DFT results

[r2SCAN+D4] ordered GaSe0.5S0.5 (space group P63mc): unit cell volume (8 atoms) = 185.0 Å³, volume per atom = 23.12 Å³
[r2SCAN meta-GGA] Hf2ZnN (space group P63/mmc): volume of the unit cell (Z = 2) = 124.2 Å³, volume per atom = 15.53 Å³
[MACE-MPA-0 (machine-learned potential)] calcium aluminum sulfide (CaAl2S4) (space group P-42m): unit cell volume = 176.5 Å³, number of formula units Z = 1, volume per atom = 25.21 Å³
[HSE06 hybrid DFT] BaSrAu3Pb4As (space group Pmm2): unit cell volume (10 atoms) = 286.6 Å³, volume per atom = 28.66 Å³
[r2SCAN meta-GGA] Li4Mg24Zn8Hf3O40 (space group P1): cell volume V (Z = 1) = 757.6 Å³, volume per atom = 9.590 Å³
[MS2] LaIn3 intermetallic (space group Pm-3m): volume of the unit cell (Z = 1) = 105.0 Å³
[EAM (force field)] Fe2Co7Pt3 (space group Cm): conventional cell volume = 285.3 Å³, number of atoms in the cell = 24
[r2SCAN meta-GGA] barium zinc gallium germanide (Ba2Zn2GaGe) (space group Pmmn): unit cell volume (12 atoms) = 339.5 Å³, volume per atom = 28.29 Å³
[GGA-PBEsol] lead tin titanium oxide (Pb2SnTiO6) (space group P4/mmm): unit cell volume (Z = 1) = 127.8 Å³
[optB88-vdW] barium titanium telluride (BaTi2Te4) (space group P2/m): conventional cell volume = 229.4 Å³, number of atoms in the cell = 7
[r2SCAN meta-GGA] Fe13Pt3 (space group Pm-3m): cell volume (Z = 1) = 202.7 Å³
[r2SCAN meta-GGA] MnPt2Co3 intermetallic (space group C2/m) (remark: doubtful): cell volume V = 159.3 Å³, number of atoms in the cell = 12
[SevenNet-l3i5+D3(BJ) (machine-learned potential)] C5H2BrI2N (space group P21/c): unit-cell volume (44 atoms) = 812.3 Å³, volume per atom = 18.46 Å³
[mBEEF] cobalt bismuth selenide (CoBiSe) (space group Pmn21): cell volume V = 116.7 Å³, number of formula units Z = 2
[GGA-PBEsol] Ge4Se3Te (space group Cmmm): cell volume V = 360.8 Å³, number of formula units Z = 2
[PET-MAD-S 1.6 (machine-learned potential)] magnesium cadmium mercury sulfide (Mg2Cd2HgS5) (space group R3m): volume of the conventional unit cell (hexagonal axes) = 733.7 Å³, number of formula units Z = 3, volume per atom = 24.46 Å³